Simulation summary

r²SCAN run on Bi₄InPd₁₅ (space group P4/mmm) finished: distance to the convex hull = 16 meV/atom, atomisation energy per atom = 3.93 eV/atom, electronic density of states at the Fermi level N(EF) = 0.60 per eV per atom, Sommerfeld constant without mass enhancement = 28.4 mJ/(mol K²), crystallographic density Dx = 12.46 g/cc, ΔEf with SOC = -0.239 eV/atom
r²SCAN run on Ni5GaAs (space group P4/mmm) finished: distance to the convex hull = 0.0 meV/atom, atomisation energy per atom = 4.42 eV/atom, electronic density of states at the Fermi level N(EF) = 0.15 per eV per atom, Sommerfeld constant without mass enhancement = 2.45 mJ/(mol K²), crystallographic density Dx = 8.73 g/cc
r²SCAN run on ZnCuYLa (space group F-43m) finished: distance to the convex hull = 59 meV/atom, atomisation energy per atom = 3.58 eV/atom, electronic density of states at the Fermi level N(EF) = 0.66 per eV per atom, Sommerfeld constant without mass enhancement = 6.20 mJ/(mol K²), crystallographic density Dx = 6.26 g/cc
r²SCAN run on ZnNi₂Y (space group Pmma) finished: distance to the convex hull = 14 meV/atom, atomisation energy per atom = 4.13 eV/atom, electronic density of states at the Fermi level N(EF) = 0.71 per eV per atom, Sommerfeld constant without mass enhancement = 6.64 mJ/(mol K²), crystallographic density Dx = 7.09 g/cc
r²SCAN run on GaPt₆Ba₂Ge (space group R-3m) finished: distance to the convex hull = 37 meV/atom, atomisation energy per atom = 5.26 eV/atom, electronic density of states at the Fermi level N(EF) = 0.49 per eV per atom, Sommerfeld constant without mass enhancement = 11.5 mJ/(mol K²), crystallographic density Dx = 12.06 g/cc, ΔEf with SOC = -0.732 eV/atom
r²SCAN run on TiIrPdGa (space group I-4m2) finished: distance to the convex hull = 21 meV/atom, atomisation energy per atom = 5.47 eV/atom, electronic density of states at the Fermi level N(EF) = 0.15 per eV per atom, Sommerfeld constant without mass enhancement = 1.36 mJ/(mol K²), crystallographic density Dx = 11.93 g/cc, ΔEf with SOC = -0.777 eV/atom
r²SCAN run on Fe3Pt5 (space group C2/c) finished: distance to the convex hull = 42 meV/atom, atomisation energy per atom = 5.58 eV/atom, electronic density of states at the Fermi level N(EF) = 0.50 per eV per atom, Sommerfeld constant without mass enhancement = 9.52 mJ/(mol K²), crystallographic density Dx = 16.5 g/cc, ΔEf with SOC = -0.259 eV/atom
r²SCAN run on Ni₁₁YSi (space group C2/m) finished: distance to the convex hull = 42 meV/atom, atomisation energy per atom = 4.85 eV/atom, electronic density of states at the Fermi level N(EF) = 1.04 per eV per atom, Sommerfeld constant without mass enhancement = 31.7 mJ/(mol K²), crystallographic density Dx = 8.25 g/cc
r²SCAN run on Ba8In2Si (space group C2/m) finished: distance to the convex hull = 30 meV/atom, atomisation energy per atom = 2.69 eV/atom, electronic density of states at the Fermi level N(EF) = 0.36 per eV per atom, Sommerfeld constant without mass enhancement = 9.3 mJ/(mol K²), crystallographic density Dx = 4.54 g/cc
r²SCAN run on Sn₂PtIr (space group Pmma) finished: distance to the convex hull = 7 meV/atom, atomisation energy per atom = 5.27 eV/atom, electronic density of states at the Fermi level N(EF) = 0.37 per eV per atom, Sommerfeld constant without mass enhancement = 3.44 mJ/(mol K²), crystallographic density Dx = 13.05 g/cc, ΔEf with SOC = -0.409 eV/atom
r²SCAN run on Au₃Pd₈ (space group C2/m) finished: distance to the convex hull = 2 meV/atom, atomisation energy per atom = 3.97 eV/atom, electronic density of states at the Fermi level N(EF) = 1.19 per eV per atom, Sommerfeld constant without mass enhancement = 30.8 mJ/(mol K²), crystallographic density Dx = 13.93 g/cc, ΔEf with SOC = -0.067 eV/atom
r²SCAN run on LaCuGa2Al4 (space group P4/mmm) finished: distance to the convex hull = 0.0 meV/atom, atomisation energy per atom = 3.93 eV/atom, electronic density of states at the Fermi level N(EF) = 0.24 per eV per atom, Sommerfeld constant without mass enhancement = 4.40 mJ/(mol K²), crystallographic density Dx = 5.05 g/cc